{"compound": "PbSe(100)/MnO₂(100)", "method": "r2SCAN+rVV10 with HSE06 band edges", "valence band step from MnO₂ to PbSe [eV]": 1.76, "conduction band step from MnO₂ to PbSe [eV]": 0.301}
{"compound": "CdF₂(111)/ZnF₂(100), coincidence cell 2", "method": "r2SCAN+rVV10 with HSE06 band edges", "valence band step from ZnF₂ to CdF₂ [eV]": -0.499, "conduction band step from ZnF₂ to CdF₂ [eV]": -1.43}
{"compound": "CaMoO₄(001)/Cu₂ZnGeS₄(001)", "method": "r2SCAN+rVV10 with HSE06 band edges", "valence band step from Cu₂ZnGeS₄ to CaMoO₄ [eV]": -3.59, "conduction band step from Cu₂ZnGeS₄ to CaMoO₄ [eV]": -0.43}
{"compound": "I-43m Ca4Al6O13(100) on I-42m Cu2HgSiTe4(001)", "method": "r2SCAN+rVV10 with HSE06 band edges", "valence band step from Cu₂HgSiTe₄ to Ca₄Al₆O₁₃ [eV]": -2.36, "conduction band step from Cu₂HgSiTe₄ to Ca₄Al₆O₁₃ [eV]": 2.54}
{"compound": "HfSiO₄(101)/Ba₃P₂O₈(011̄5)", "method": "r2SCAN+rVV10 with HSE06 band edges", "valence band step from Ba₃P₂O₈ to HfSiO₄ [eV]": -0.0699, "conduction band step from Ba₃P₂O₈ to HfSiO₄ [eV]": 0.162}
{"compound": "CdZnTe₂(001) [zincblende (100)]/GaSb(100), coincidence cell 2", "method": "r2SCAN+rVV10 with HSE06 band edges", "remark": "not checked against measurements", "valence band step from GaSb to CdZnTe₂ [eV]": -0.54, "conduction band step from GaSb to CdZnTe₂ [eV]": 0.37}
{"compound": "F-43m AlAs(100) on F-43m ZnSe(100), fit 2", "method": "r2SCAN+rVV10 with HSE06 band edges", "valence band step from ZnSe to AlAs [eV]": 0.12, "experiment": "the interface of ZnSe with AlAs: valence band offset 0.4 eV (AlAs's edge is the higher)"}
{"compound": "Pnma CuSbS2(001) on P-4m2 CdZnTe2(001) [zincblende (100)]", "method": "r2SCAN+rVV10 with HSE06 band edges", "valence band step from CdZnTe₂ to CuSbS₂ [eV]": -0.530, "conduction band step from CdZnTe₂ to CuSbS₂ [eV]": -0.420}
{"compound": "Fm-3m KF(100) on P31c Si3N4(10-10)", "method": "r2SCAN+rVV10 with HSE06 band edges", "valence band step from Si₃N₄ to KF [eV]": -3.01, "conduction band step from Si₃N₄ to KF [eV]": -0.752}
{"compound": "PdS(110)/TlCl(110)", "method": "r2SCAN+rVV10 with HSE06 band edges", "valence band step from TlCl to PdS [eV]": -0.14, "conduction band step from TlCl to PdS [eV]": -1.53}
{"compound": "IrAs₃(100)/Si(100)", "method": "r2SCAN+rVV10 with HSE06 band edges", "valence band step from Si to IrAs₃ [eV]": 0.877, "conduction band step from Si to IrAs₃ [eV]": 0.489}
{"compound": "tetragonal ZrO₂(101)/HfS₂(0001)", "method": "r2SCAN+rVV10 with HSE06 band edges", "valence band step from HfS₂ to ZrO₂ [eV]": -0.77, "conduction band step from HfS₂ to ZrO₂ [eV]": 3.08}
{"compound": "C2/c MgGeO3(11-1) on Pnma YCuS2(100)", "method": "r2SCAN+rVV10 with HSE06 band edges", "valence band step from YCuS₂ to MgGeO₃ [eV]": -2.73, "conduction band step from YCuS₂ to MgGeO₃ [eV]": -0.795}
{"compound": "F-43m InAs(110) on I-42m Cu2ZnGeS4(110)", "method": "r2SCAN+rVV10 with HSE06 band edges", "valence band step from Cu₂ZnGeS₄ to InAs [eV]": 0.81, "conduction band step from Cu₂ZnGeS₄ to InAs [eV]": -0.56}
{"compound": "ThOS(001)/PrOI(001)", "method": "r2SCAN+rVV10 with HSE06 band edges", "remark": "4f levels left out", "valence band step from PrOI to ThOS [eV]": 0.67, "conduction band step from PrOI to ThOS [eV]": -1.80}
{"compound": "P42/mnm GeO2(101) on R-3 MgTiO3(0001)", "method": "r2SCAN+rVV10 with HSE06 band edges", "valence band step from MgTiO₃ to GeO₂ [eV]": -2.23, "conduction band step from MgTiO₃ to GeO₂ [eV]": -3.74}
{"compound": "MgB₄(001)/SrAl₄O₇(100)", "method": "r2SCAN+rVV10 with HSE06 band edges", "valence band step from SrAl₄O₇ to MgB₄ [eV]": 4.41, "conduction band step from SrAl₄O₇ to MgB₄ [eV]": -0.503}
{"compound": "CaCN₂(112̄0)/AlGaAs₂(112) [zincblende (110)]", "method": "r2SCAN+rVV10 with HSE06 band edges", "valence band step from AlGaAs₂ to CaCN₂ [eV]": -1.74, "conduction band step from AlGaAs₂ to CaCN₂ [eV]": 1.37}
{"compound": "Ho₂O₃(110)/SrF₂(110)", "method": "r2SCAN+rVV10 with HSE06 band edges", "remark": "4f levels left out", "valence band step from SrF₂ to Ho₂O₃ [eV]": 3.15, "conduction band step from SrF₂ to Ho₂O₃ [eV]": -0.38}
{"compound": "Pa-3 PtAs2(100) on Imma Zn2SnO4(001) [spinel (100)]", "method": "r2SCAN+rVV10 with HSE06 band edges", "valence band step from Zn₂SnO₄ to PtAs₂ [eV]": 2.21}
{"compound": "La₂Zr₂O₇(110)/c-BN(110)", "method": "r2SCAN+rVV10 with HSE06 band edges", "valence band step from BN to La₂Zr₂O₇ [eV]": -0.91, "conduction band step from BN to La₂Zr₂O₇ [eV]": -1.15}
{"compound": "LaYO₃(110)/BaCu₂O₂(100)", "method": "r2SCAN+rVV10 with HSE06 band edges", "valence band step from BaCu₂O₂ to LaYO₃ [eV]": -1.31, "conduction band step from BaCu₂O₂ to LaYO₃ [eV]": 2.46}
{"compound": "R-3m SrCN2(01-12) on R-3m CuAlO2(01-12)", "method": "r2SCAN+rVV10 with HSE06 band edges", "valence band step from CuAlO₂ to SrCN₂ [eV]": -0.73, "conduction band step from CuAlO₂ to SrCN₂ [eV]": 0.18}
{"compound": "InP(110)/GaSb(110)", "method": "HSE06", "valence band step from GaSb to InP [eV]": -1.08}